Task: estimate the r²SCAN+U result for CaMg₃₀MnO₃₂ in P4/mmm.
Answer: bulk modulus 164 GPa